DFT results

ErH2/Si(111) Schottky contact by r²SCAN with HSE06 band edges (remark: this method failed its lab check; 4f levels left out) => n-type barrier height 0.20 eV, p-type barrier height 0.92 eV
film of Pt(111) on fluorite-structured CdF2(111) by r²SCAN+rVV10 with HSE06 band edges => n-type barrier height 1.36 eV